DFT results

As2 Sc1 Zr2 (P4/mbm, #127) by DFT-r2SCAN -> free-carrier plasma energy without interband screening 1.92 eV, minimum unscreened ħω_p over polarizations 1.39 eV, lowest volume plasmon energy E_p 18.26 eV, α_s (opaque sample) 50 %, T_vis of a 10 nm film 27 %, energy width ΔE of the hyperbolic window 0.00 eV
Al1 K3 Te3 (P21/c, #14) by r²SCAN+rVV10 -> average volume per atom 37 Å³ per atom
Ca1 Ga2 Sc1 (P4/mmm, #123) by DFT-r2SCAN -> Re(ε) at 633 nm 3.2, imaginary part of the relative permittivity at 633 nm 25
beta-tungstic oxide (Pbcn, #60), oxygen-site chlorine (ClO), Wyckoff 8d, x = 0.22, y = 0.49, z = 0.01, optimal growth conditions for forming this defect by r²SCAN with HSE06 band edges (remark: further charges may be stable) -> formation energy (charge +1, Fermi level at VBM) -1.72 eV
Cu2 Ge1 Mg1 Te4 (I-42m, #121) by DFT-HSE06 -> formation energy -0.4 eV/atom
O6 Sn1 Sr2 V1 (P21/c, #14) by r²SCAN+U -> mean Sr Bader volume 15.6 Å³, mean Sn Bader volume 9.4 Å³, mean V Bader volume 6.8 Å³, mean O Bader volume 12.8 Å³
Al4 S2 Se3 (C2/m, #12) by DFT-HSE06 -> density of electronic states g(E) within roughly 0.2 eV on either side of the Fermi level 0.210 states/eV per atom
CaS(100) (Fm-3m)/BaHfN2(001) (P4/nmm) heterojunction, coincidence cell 2 by r²SCAN+rVV10 with HSE06 band edges -> ΔE_v (film relative to the substrate) -2.56 eV, ΔE_c (film relative to the substrate) -1.31 eV
B3 Cr2 La2 (P-42m, #111) by DFT-r2SCAN -> max. atomic moment 1.96 Bohr magnetons, magnetisation μ_0M 0.00 T, spin polarization ratio at the Fermi energy (absolute value) 0.00 %, min(E_non-FM) − E_FM -242 meV per magnetic atom
cubic perovskite SrFeO3 (Pm-3m), -1.5% biaxial strain in the (110) plane by LDA+SOC -> density of electronic states g(E) within roughly 0.2 eV on either side of the Fermi level 0.243 states/eV per atom, largest atomic spin magnetic moment 2.694 Bohr magnetons, maximum absolute local orbital moment 0.021 Bohr magnetons; vs experimental value: unstrained SrFeO3 (cubic perovskite, Pm-3m): ordered moment = 2.7 μB (for Fe, spiral order, near-stoichiometric oxygen)
Hg1 I4 K2 Pb1 (C2/m, #12) by r²SCAN shifted to the HSE06 gap+SOC -> long-wavelength limit of the optical refractive index n_∞ 2.20, ε_∞ 4.85, 589 nm refractive index 2.40, zero-frequency electronic birefringence Δn(0) 0.064, optical anisotropy Δn (589 nm) 0.115, threshold energy for direct absorption of 1 per micrometer 2.48 eV
Ba3 Lu4 O9 (R3, #146) by DFT-r2SCAN -> NN Lu–O separation 2.16 Å, NN Ba–O separation 2.69 Å